First-principles data

Within HSE06, the (10-10) surface of K1 Rh1 Te2 (P-3m1) (thickness t = 10.6 Å) is found to have a surface electron affinity of 3.79 eV.